{"compound": "zinc fluosilicate", "space_group": "P-31c", "method": "r2SCAN", "∂Eg/∂p [meV/GPa]": 43.2, "theoretical ∂Eg/∂(ln V) [eV]": -2.16, "theoretical hydrostatic deformation potential of the lowest direct gap (dE/d ln V) [eV]": -2.52, "bulk modulus [GPa]": 50.0}
{"compound": "BaLaCuS3", "space_group": "Pnma", "method": "r2SCAN + SOC", "remark": "The undoped crystal's own electrons and holes change the coefficient by 10 μV/K or more up to 10¹⁸ per cm³ at 900 K, and the second set's often at heavier doping and lower temperature too. Those values hang on the gap, and on giving electrons and holes the same relaxation time. r2SCAN usually makes a gap too narrow", "electrical conductivity per relaxation time σ/τ of the undoped material at 900 K [×10¹⁸ per Ω m s]": 0.0034}
{"compound": "α-Ga₄GeO₈", "method": "HSE06", "theoretical Eg [eV]": 4.2}
{"compound": "Ca₃AgIn₂", "space_group": "Cmmm", "method": "r2SCAN", "zz component of the Ag electric-field-gradient tensor in its principal axis system [×10²¹ V/m²]": 2.13, "Ag quadrupolar asymmetry parameter ηQ": 0.87, "zz component of the In electric-field-gradient tensor in its principal axis system [×10²¹ V/m²]": -1.53, "In quadrupolar asymmetry parameter ηQ": 0.18, "magnitude of the In quadrupole coupling constant [MHz]": 28.5, "highest ν_NQR(In) [MHz]": 4.73}
{"compound": "V₄CoGaC₂", "space_group": "P-6m2", "method": "r2SCAN", "max. atomic-sphere spin moment ms [μB]": 1.58}
{"compound": "SrAg2In5", "space_group": "Immm", "method": "r2SCAN", "bare intraband plasma frequency ħω_p [eV]": 5.03, "minimum unscreened ħω_p over polarizations [eV]": 4.41, "first (lowest) plasmon energy [eV]": 10.67, "−ε′/ε″ (633 nm)": 0.86, "solar absorptance αs (opaque) [%]": 27, "T_vis of a 10 nm film [%]": 19}
{"compound": "RhPtZn₄", "space_group": "C2/m", "method": "r2SCAN", "elastic constant C46 [GPa]": -2.9}
{"compound": "FeNi2Au", "space_group": "Pmmm", "method": "r2SCAN", "modulus of the Fe atomic spin moment with SO coupling [μB]": 3.19, "modulus of the Ni atomic spin moment with SO coupling [μB]": 0.78, "total spin mag. moment incl. SO coupling [μB per formula unit]": 4.53}
{"compound": "Mg2HfO4", "space_group": "C2/m", "method": "r2SCAN", "αa (300 K) [10⁻⁶/K]": 15.1, "thermal expansion coefficient along the b axis at 300 K [10⁻⁶/K]": 4.2, "αc(300 K) [10⁻⁶/K]": 3.6}
{"compound": "Ga₂AlTe₃", "space_group": "C2/m", "method": "SevenNet-l3i5+D3(BJ) (machine-learned potential)", "ΔHf [eV/atom]": -0.3}
{"compound": "Cs₂TlPCl₆", "space_group": "Fm-3m", "method": "r2SCAN+rVV10", "electron effective mass m* [m0]": 0.36}
{"compound": "Li₄Zn(NH₂)₆", "space_group": "C222₁", "method": "r2SCAN", "remark": "without LO-TO splitting", "highest Γ-point phonon frequency [cm-1]": 3509}
{"compound": "Y₄NiAu₃", "space_group": "Pmm2", "method": "r2SCAN", "D(EF) with spin-orbit interaction [per eV per atom]": 0.63}
{"compound": "In₂Al₅As₆Sb", "space_group": "R3m", "system": "biaxially strained by -2.25% in the (0001) plane, cell otherwise fixed", "method": "r2SCAN", "average distance from each atom to its closest neighbor [Å]": 2.475, "min. Sb–1NN distance [Å]": 2.619, "first-shell Sb bond distance (max.) [Å]": 2.684}
{"compound": "barium tellurate", "space_group": "P2₁/c", "method": "r2SCAN", "electron polaron coupling constant α": 3.02, "electron polaron binding energy Ep [meV]": 140, "electron polaron effective mass [m0]": 1.1, "Frohlich coupling strength for holes": 5.93, "mean longitudinal optical phonon energy [meV]": 44}
{"compound": "ScPd₂Pt₅", "space_group": "I4/mmm", "method": "r2SCAN", "D(EF) with spin-orbit interaction [per eV per atom]": 1.03}
{"compound": "MgZn₂S₃", "space_group": "P3m1", "system": "under 0.5 GPa", "method": "HSE12", "theoretical direct band gap [eV]": 3.963}
{"compound": "zinc blende gallium monophosphide", "space_group": "F-43m", "method": "r2SCAN+rVV10", "modulus of rigidity [GPa]": 58, "Young modulus [GPa]": 143, "measured": "shear modulus = 56.5 GPa, Young's modulus = 140 GPa"}
{"compound": "BaZnMo₂O₈", "space_group": "P-3m1", "method": "r2SCAN", "∂Eg/∂p [meV/GPa]": -6.9, "theoretical ∂Eg/∂(ln V) [eV]": 0.43, "theoretical hydrostatic deformation potential of the lowest direct gap (dE/d ln V) [eV]": 0.58, "bulk modulus [GPa]": 62.8}
{"compound": "Sn(SO4)2", "space_group": "P21/c", "method": "r2SCAN", "effective electron mass at 18° to the ab-plane normal [m0]": 0.63, "electron effective mass along the b axis [m0]": 0.67, "effective electron mass at 18° to the a direction [m0]": 0.68}
{"compound": "MgNb₂Si₂", "space_group": "P4/mbm", "method": "r2SCAN", "phonon-limited basal-plane resistivity at 300 K [μΩ cm]": 54.02, "c-axis electron-phonon resistivity at 300 K [μΩ cm]": 17.16, "electron-phonon coupling strength λ": 0.374, "electron MFP at 300 K [nm]": 5.897}
{"compound": "KNp(AsO₄)₂", "space_group": "C2/m", "method": "r2SCAN", "hull distance [meV per atom]": 42, "cohesive energy Ec [eV/atom]": 4.80, "mass per unit volume [g cm⁻³]": 4.40, "formation enthalpy with spin-orbit coupling [eV/atom]": -2.005}
{"compound": "51R-carborundum", "method": "r2SCAN shifted to the HSE06 gap", "energy at which direct absorption first reaches 1 per micrometre [eV]": 4.63, "theoretical blueshift of the absorption onset from the bandgap [eV]": 1.74, "energy at which direct absorption first reaches 10 per micrometre [eV]": 5.41, "optical absorption coefficient for vertical transitions at a wavelength of 589 nm [per μm]": 0.00, "ideal solar conversion efficiency of a 0.5 micron thick PV cell without phonon-assisted absorption [%]": 0.0}
{"compound": "Rb2SnI2Cl2", "space_group": "I4/mmm", "method": "r2SCAN+rVV10", "electron effective mass for density of states calculations [m0]": 0.74, "CB effective density of states at 300 K [per cm³]": 1.6e+19, "energy separation to the next conduction band [eV]": 0.00, "hole eff. mass [m0]": 0.24, "m*_DOS,h [m0]": 0.79, "effective valence band density of states (300 K) [per cm³]": 1.8e+19}